{"formula": "La2MgSb4", "sg": "P-4m2", "xc": "r2SCAN+rVV10", "net magnetic moment [μB/atom]": 0.00}
{"formula": "TlAgS", "sg": "Pnma", "xc": "DFT-HSE06", "theoretical least direct gap [eV]": 1.07}
{"formula": "wurtzite MnO", "sg": "P63mc", "xc": "DFT-r2SCAN", "formation energy [eV/atom]": -1.90, "expt.": "MnO (Fm-3m): formation enthalpy -90.8 kcal/mol, or -1.97 eV/atom (298 K)"}
{"formula": "GaAlP2", "sg": "R3m", "xc": "DFT-PBEsol", "hole mass (harmonic mean over directions) [m_e]": 0.261, "shear modulus (Hill average) [GPa]": 49.11, "Young's modulus (Hill average) [GPa]": 123.7, "elastic constant C11 [GPa]": 160.3, "elastic constant C12 [GPa]": 53.18}
{"formula": "Os6GaB3", "sg": "P-6m2", "case": "treated as non-magnetic", "xc": "DFT-r2SCAN", "volume [Å³/atom]": 11.8}
{"formula": "MoVC2", "sg": "R-3m", "xc": "DFT-PBEsol", "elastic Debye temperature [K]": 811.0}
{"formula": "RbP2ON3", "sg": "P2_1", "xc": "r2SCAN+rVV10", "density [g/cm³]": 3.36, "energy above competing phases [meV/atom]": 8, "cohesive energy [eV/atom]": 4.77}
{"formula": "CsCuSe4", "sg": "P2_1", "xc": "DFT-r2SCAN", "density [g/cm³]": 4.50, "cohesive energy [eV/atom]": 2.93}